{"compound": "NaYOsH6", "space_group": "F-43m", "method": "HSE06+BSE", "lowest bright exciton energy [eV]": 3.821, "real part of the complex refractive index at 589 nm with excitonic effects": 2.440}
{"compound": "PdMgF6", "space_group": "R-3", "method": "G0W0+BSE", "lowest bright exciton energy [eV]": 4.131}
{"compound": "PdPbF6", "space_group": "R-3", "system": "-2% biaxial strain in the (0001) plane", "method": "G0W0+BSE", "lowest bright exciton energy [eV]": 4.543, "real part of the complex refractive index at 589 nm with excitonic effects": 1.856}
{"compound": "Cs2PdH4", "space_group": "P42/mnm", "method": "HSE06+BSE", "lowest bright exciton energy [eV]": 3.075}